Simulation summary

crystal; space group; system; theory; wavenumber below which modes carry 50% of the heat in a polycrystal with 100 nm grains [1/cm]; wavenumber below which modes carry 90% of the heat in a polycrystal with 100 nm grains [1/cm]
hexagonal perovskite Ba3MgO9Sb2; -; at 600 K; DFT-r2SCAN; 62; 310
AgBaScTe3; Cmcm; at 300 K; r²SCAN+rVV10; 38; 140
Al2Te4Zn; I-4; at 300 K; r²SCAN+rVV10; 45; 85
Bi2BrO4Tb; P4/mmm; at 300 K; DFT-r2SCAN; 70; 317
BeS4Zn3; P-43m; at 300 K; DFT-r2SCAN; 79; 129
Na2PtS2; Cmc21; at 300 K; DFT-r2SCAN; 67; 134
LiInGeO4; Pnma; at 300 K; DFT-r2SCAN; 64; 188
AlBa2O6Ta; R-3m; at 300 K; DFT-r2SCAN; 69; 298
Gd2TiO5; Pnma; at 300 K; DFT-r2SCAN; 75; 346
CsF3Pd; Pm-3m; at 300 K; DFT-r2SCAN; 98; 184
BaF7NaZr; Pnma; at 300 K; DFT-r2SCAN; 52; 399
AgGa5Se8; P-42m; at 600 K; r²SCAN+rVV10; 51; 94
Bi2BrEuO4; P4/mmm; at 300 K; DFT-r2SCAN; 71; 317
VRhAs; Pnma; at 300 K; DFT-r2SCAN; 89; 182
BaGd2O4; Fd-3m; at 600 K; DFT-r2SCAN; 51; 134
SrLaAlO4; I4mm; at 600 K; DFT-r2SCAN; 105; 488
Mn2Se4V; C2/m; at 300 K; DFT-r2SCAN; 63; 143
SrMgP3O2N5; P21/c; at 300 K; DFT-r2SCAN; 76; 365
AgGaGeS4; I-4; at 300 K; DFT-r2SCAN; 43; 104
MgCdSn2As4; I-4; at 600 K; r²SCAN+rVV10; 40; 100
monazite NdO4P; -; at 600 K; DFT-r2SCAN; 70; 487
TlRaIO6; P312; at 300 K; DFT-r2SCAN; 40; 186
M'-fergusonite HoO4Ta; -; at 300 K; DFT-r2SCAN; 85; 365
Sr2MgSbAs; Cmc21; at 300 K; r²SCAN+rVV10; 56; 115